{"compound": "Sr2MnPd4As3", "space_group": "P-4m2", "method": "r²SCAN", "states at the Fermi level [per eV per atom]": 0.46}
{"compound": "IrCuZn2", "space_group": "P4/mmm", "method": "r²SCAN", "states at the Fermi level [per eV per atom]": 0.25}
{"compound": "Sc2HfTi3N6", "space_group": "C2/m", "method": "r²SCAN", "states at the Fermi level [per eV per atom]": 0.35}
{"compound": "La2Pd4CuAs3", "space_group": "P-4m2", "method": "r²SCAN", "states at the Fermi level [per eV per atom]": 0.36}
{"compound": "NaCuCrS3", "space_group": "P21/m", "method": "r²SCAN", "states at the Fermi level [per eV per atom]": 0.32}
{"compound": "Fe2Pt5Ga", "space_group": "Pbam", "method": "r²SCAN", "states at the Fermi level [per eV per atom]": 0.45}
{"compound": "CePtCd", "space_group": "P-62m", "method": "r²SCAN", "states at the Fermi level [per eV per atom]": 1.06}
{"compound": "NiZnGa4", "space_group": "I4/mcm", "method": "r²SCAN", "states at the Fermi level [per eV per atom]": 0.32}